Computed values

| Formula | Space group | Method | Unit-cell volume (Z = 4) [Å³] | Volume per atom [Å³] |
|---|---|---|---|---|
| zinc telluride | P4_2/mnm, #136 | SOGGA11 | 258.4 | 32.30 |